Ir2CuAl4 (space group R-3m), neutral Al vacancy defect (10-fold site), 49-atom cell, from the pure elements; DFT (PBEsol); formation energy E_f 2.05 eV